| Compound | Space group | Case | Method | Four-phonon scattering fraction for heat-carrying modes at room temperature from the Boltzmann transport equation with r2SCAN [%] | Λ at κ_cum/κL = 0.5 (r2SCAN phonon BTE, 300 K) [nm] |
|---|---|---|---|---|---|
| Fe8OsAl6Si9 | P-1 | temperature: 300, grain: 50 | r²SCAN | 2.3 | 74.5 |